Ba2Ge2OS6Zn (No. 113) by DFT (r2SCAN) → maximum e_33 over all directions 0.16 C/m², maximum longitudinal piezoelectric coefficient d_33* 3.9 pC/N, maximum piezoelectric strain constant in shear 8.3 pC/N, magnitude of the hydrostatic piezoelectric coefficient d_h 0.0 pC/N, maximum g_33 over all directions 51.3 mV m/N, largest squared electromechanical coupling coefficient for thickness vibration 0.4 %
AlB2 (No. 191), -1.2% [11-20] uniaxial strain by DFT (PBEsol) → lowest optical-branch frequency at the BZ center (negative for an imaginary mode) 299.2 1/cm